Calculated properties

Na3OCl (space group Pm-3m), (100) surface, ending in half a plane of NaCl over Na2O | r2SCAN | energy of filled surface states above the top of the valence band 0.21 eV | empty surface state depth below EC 0.43 eV | direction-averaged surface stress (tensile positive) 0.3 N/m
moganite (O₂Si), (001) surface plane, outermost layer O, subsurface Si | r2SCAN | energy of filled surface states above the top of the valence band 2.71 eV | empty surface state depth below EC 1.16 eV | direction-averaged surface stress (tensile positive) 0.7 N/m
Al₃Ge₂O₁₄SbSr₃ (101̄0) surface (space group P321, trigonal), outermost layer O, subsurface Sr | r2SCAN | energy of filled surface states above the top of the valence band 1.20 eV | direction-averaged surface stress (tensile positive) -1.0 N/m
CrO₃Pu (100) surface (space group Pnma, orthorhombic), outermost layer 2 O, subsurface Pu | r2SCAN | energy of filled surface states above the top of the valence band 0.15 eV | empty surface state depth below EC 0.17 eV | direction-averaged surface stress (tensile positive) 1.3 N/m
SrRu2O6 (space group P-31m), (10-11) surface, ending in 2 O over Ru | r2SCAN | energy of filled surface states above the top of the valence band 0.57 eV | direction-averaged surface stress (tensile positive) 0.4 N/m
BaO₅Sr₄ (312̄) surface (space group C2/m, monoclinic), outermost layer BaO5Sr4, subsurface BaO5Sr4 | r2SCAN | energy of filled surface states above the top of the valence band 0.22 eV | empty surface state depth below EC 0.29 eV | direction-averaged surface stress (tensile positive) 1.7 N/m
O₁₅Sr₅Ta₄ (101̄0) surface (space group P3̄c1, trigonal), outermost layer O, subsurface Sr₂TaO₂ | r2SCAN | energy of filled surface states above the top of the valence band 0.25 eV | direction-averaged surface stress (tensile positive) -0.2 N/m
O₂₅Ta₉V (100) surface (space group I4̄, tetragonal), outermost layer O, subsurface Ta (out of TaO), O (out of TaO₂), a half-occupied layer of O, TaO (out of TaO₂), O (out of TaO) and O | r2SCAN | energy of filled surface states above the top of the valence band 0.52 eV | direction-averaged surface stress (tensile positive) 2.6 N/m